First-principles data

crystal; symmetry; theory; variation of the optical absorption onset with polarisation [eV]; ion-clamped dielectric constant within the independent-particle approximation (IPA); theoretical maximum solar cell efficiency for a film 500 nm thick [%]; linear absorption coefficient at a wavelength of 589 nm [per μm]
GeSi₃; P4̄m2; r2SCAN with independent particles and G0W0's gap; 0.15; 11.24; 7.3; 0.36